Computed values

Ni2AuPb (Fm-3m) | DFT (LDA) | cell volume 232.4 Å³ | number of atoms in the cell 16
CuGa3Bi2Se2 (P-4m2) | r²SCAN+D4 | cell volume (8 atoms) 211.8 Å³